Simulation summary

With r2SCAN with HSE06 band edges, we obtain for a vacant O site (Va_O) in InGa3O6 in P-1 (Wyck. 2i, x/a = 0.24, y/b = 0.32, z/c = 0.4) (remark: further charges may be stable) a (+2/0) transition level above the valence band of 2.60 eV and a (+2/0) transition level below the conduction band of 1.16 eV.

Calculations on MgHgZn2Se4 in P-4m2 (-1.5% biaxial strain in the (001) plane) with hybrid DFT (HSE06) yield an ε⊥ (normal to the (001) plane) of 1.860 %.

Calculations on Ba3NiZn3 in C2/m with DFT (r2SCAN) yield a bulk modulus B0 of 23 GPa.

Calculations on Cs3Y3PuS8 in R-3m with r2SCAN+rVV10 yield a saturation magnetization of 0.10 T.

With r2SCAN shifted to the HSE06 gap, we obtain for Pb2Cu(PO4)2 in C2/m a RI (long-wavelength limit) of 1.81, an ε∞ of 3.27, a refractive index n (λ = 589 nm) of 1.84, a Δn(λ → ∞) of 0.065, a 589 nm birefringence of 0.084 and an Abbe no. of 36.

Calculations on YMgPd2 in Fm-3m with DFT (r2SCAN) yield a R(450 nm) of 31 %, a R(550 nm) of 52 %, a R(633 nm) of 58 % and a R(650 nm) of 68 %.

With DFT (r2SCAN), we obtain for MgRh4Zn2In in P4/mmm a Rh 4d projected DOS at the Fermi level (states/eV per Rh atom) of 0.55, a Zn 3d projected DOS at the Fermi level (states/eV per Zn atom) of 0.016, an In 5s projected DOS at the Fermi level (states/eV per In atom) of 0.045 and an In 5p projected DOS at the Fermi level (states/eV per In atom) of 0.21.

With HSE06 + SOC, we obtain for SrGa2As2 in P2/m an intrinsic Seebeck coefficient at 600 K of -290 μV K⁻¹ and an intrinsic Seebeck coefficient at 900 K of -175 μV K⁻¹.